DFT results

When CrNi2In (space group Pm-3m) (on the lattice of CrNi2Al) is calculated with PBEsol, the average nearest-neighbor distance is 2.383 Å and the ⟨d<sub>NN</sub>⟩ (In site, 8-fold coordination) is 2.574 Å.

We ran r²SCAN on YAl<sub>2</sub> (space group I4/mmm, no. 139) (constrained to the Mg<sub>2</sub>Y lattice) and found that its average nearest-neighbor distance is 3.122 Å and its ⟨d<sub>NN</sub>⟩ (Al site, 12-fold coordination) is 3.284 Å.